First-principles data

| crystal | space group | functional | result |
|---|---|---|---|
| CeCd3P3 | P63/mmc | r2SCAN shifted to the HSE06 gap | long-wavelength index of refraction 3.28; high-frequency dielectric constant 10.8; RI at 589 nm 4.00; birefringence in the long-wavelength limit 0.148; Δn(589 nm) 0.165; E_onset (direct absorption, α = 1/μm) 1.20 eV |
| Cs3Pb2Cl7 | I4/mmm | r2SCAN+rVV10 shifted to the HSE06 gap | long-wavelength index of refraction 1.84; high-frequency dielectric constant 3.39; RI at 589 nm 1.92; birefringence in the long-wavelength limit 0.025; Δn(589 nm) 0.050; V-number 13 |
| LiCl·2H2O | P2_1/c | r2SCAN+rVV10 shifted to the HSE06 gap | long-wavelength index of refraction 1.57; high-frequency dielectric constant 2.47; RI at 589 nm 1.59; birefringence in the long-wavelength limit 0.004; Δn(589 nm) 0.004; V-number 59 |
| Bi2MgO4 | C2/m | r2SCAN shifted to the HSE06 gap | long-wavelength index of refraction 2.21; high-frequency dielectric constant 4.88; RI at 589 nm 2.29; birefringence in the long-wavelength limit 0.124; Δn(589 nm) 0.132; V-number 20 |
| Li4GeSe4 | Cmcm | r2SCAN shifted to the HSE06 gap | long-wavelength index of refraction 2.22; high-frequency dielectric constant 4.92; RI at 589 nm 2.36; birefringence in the long-wavelength limit 0.044; Δn(589 nm) 0.044; E_onset (direct absorption, α = 1/μm) 2.76 eV |
| Y3ONSe2 | C2/m | r2SCAN shifted to the HSE06 gap | long-wavelength index of refraction 2.40; high-frequency dielectric constant 5.77; RI at 589 nm 2.53; birefringence in the long-wavelength limit 0.051; Δn(589 nm) 0.071; V-number 14 |
| BaMnCm2S5 | I4/mcm | r2SCAN shifted to the HSE06 gap | long-wavelength index of refraction 2.63; high-frequency dielectric constant 6.91; RI at 589 nm 2.87; birefringence in the long-wavelength limit 0.016; Δn(589 nm) 0.027; E_onset (direct absorption, α = 1/μm) 2.42 eV |
| C16H26N2S2 | P-1 | r2SCAN+rVV10 shifted to the HSE06 gap | long-wavelength index of refraction 1.74; high-frequency dielectric constant 3.01; RI at 589 nm 1.78; birefringence in the long-wavelength limit 0.263; Δn(589 nm) 0.316; V-number 23 |